Computed values

We ran r2SCAN meta-GGA on ZrAu4 [Pnma] and found that its 44 component of the elastic stiffness tensor in Voigt notation is 27.5 GPa, its 55 component of the elastic stiffness tensor in Voigt notation is 42.5 GPa and its 66 component of the elastic stiffness tensor in Voigt notation is 30.5 GPa. When Cd2KAtO6 [R3] is calculated with r2SCAN meta-GGA, the potassium electric field gradient (V_zz) is 1.78 ×10²¹ V/m², the EFG asymmetry parameter η at the K site is 0.00, the K quadrupolar coupling magnitude is 2.60 MHz, the highest ν_NQR(K) is 1.30 MHz, the astatine electric field gradient (V_zz) is 0.42 ×10²¹ V/m² and the EFG asymmetry parameter η at the At site is 0.00. We ran r2SCAN meta-GGA on IrTiBa4O8 [Cmmm] and found that its energy above the ground-state hull is 0.0 meV atom⁻¹, its energy of cohesion is 5.77 eV/atom, its density ρ is 7.08 g/cm³ and its formation energy per atom including spin-orbit coupling is -2.732 eV/atom. When SnCo4S8 [F-43m] is calculated with r2SCAN meta-GGA, the Co RMS displacement per axis at 298 K is 0.072 Å, the Sn RMS displacement per axis at 298 K is 0.077 Å and the S RMS displacement per axis at 298 K is 0.080 Å. We ran r2SCAN+rVV10 on BaCuAs [P63/mmc] and found that its vibrational Helmholtz energy A_vib at 50 K is 21 meV atom⁻¹, its vibrational Helmholtz energy A_vib at 100 K is 16 meV atom⁻¹, its vibrational Helmholtz energy A_vib at 200 K is -10 meV atom⁻¹, its vibrational Helmholtz energy A_vib at 298 K is -47 meV atom⁻¹, its vibrational Helmholtz energy A_vib at 600 K is -204 meV atom⁻¹ and its vibrational Helmholtz energy A_vib at 1000 K is -473 meV atom⁻¹. When a 2D sheet of ThNAt [P4/nmm] (2 layers) is calculated with MS0, the conduction band minimum below the vacuum level is 2.84 eV. We ran r2SCAN with HSE06 band edges on Eu on Li's site in Li2MgBr4 [Cmmm] and found that its photoluminescence linewidth at room temperature for recombination of a conduction-band electron with the defect in charge state +2 is 0.40 eV. We ran r2SCAN+rVV10 with HSE06 band edges on an O dopant on a Sb site (O_Sb) in ordered In0.5Al0.5Sb [R3m] (site 3a at 0 0 0.62, in the growth that favours it most) and found that its defect formation energy of the +1 charge state for E_F at the valence band edge is 3.35 eV, its defect formation energy of the 0 charge state for E_F at the valence band edge is 3.74 eV, its defect formation energy of the -1 charge state for E_F at the valence band edge is 3.84 eV, its defect formation energy of the -2 charge state for E_F at the valence band edge is 5.06 eV and its defect formation energy of the -3 charge state for E_F at the valence band edge is 6.17 eV.